CrNbO6Ti (P3) / r2SCAN / unit cell volume (Z = 1): 93.87 Å³
AuBiK2 (Cmcm) / r2SCAN+rVV10 / unit cell volume (16 atoms): 548.0 Å³
Sn3As2P (C2/m) / SCAN+rVV10 / unit cell volume: 653.3 Å³ / number of formula units Z: 4
GeInMn2 (P4/mmm) / PET-OMat-S (machine-learned potential) / unit cell volume: 60.90 Å³ / number of formula units Z: 1
Al3BN3Sb (P3m1) / PBEsol / unit cell volume: 101.0 Å³ / number of atoms in the cell: 8
CoFe4O8 (R3m) / r2SCAN+U / unit cell volume (hexagonal axes, Z = 3): 425.1 Å³
Cu2CdSiSe4 (I-42m) / r2SCAN+rVV10 / unit cell volume: 353.3 Å³ / number of atoms in the cell: 16
In3MnPt12 (P4/mmm) / r2SCAN / unit cell volume: 253.9 Å³ / number of atoms in the cell: 16